Simulation summary

compound & space group & method & result \\
\hline
MoV₃O₈ & No. 12 & SevenNet-l3i5 (machine-learned potential) & unit cell volume (24 atoms) 260.7 Å³ \\
gamma'-MoC & P63/mmc & LDA & unit cell volume 80.52 Å³; number of atoms in the cell 8; volume per atom 10.06 Å³ \\
Hg₃Zn₂Te₅ & No. 5 & SevenNet-l3i5 (machine-learned potential) & unit cell volume 675.0 Å³; number of atoms in the cell 20; volume per atom 33.75 Å³ \\
CaNiAl₉ & No. 194 & r2SCAN & unit cell volume (Z = 2) 386.8 Å³; volume per atom 17.58 Å³ \\
CoGeAsO6 & C2/c & r²SCAN+U & unit cell volume 344.5 Å³; number of atoms in the cell 36; volume per atom 9.570 Å³ \\
AgPd2F5 & C2/m & r²SCAN+rVV10 & unit cell volume 442.6 Å³; number of atoms in the cell 32 \\
Ga₆Sb₄O₁₅ & No. 186 & r2SCAN & unit cell volume (Z = 2) 677.5 Å³ \\
SnHg₂ZnTe₄ & No. 160 & r2SCAN & unit cell volume (hexagonal axes) 865.8 Å³; number of atoms in the cell 24 \\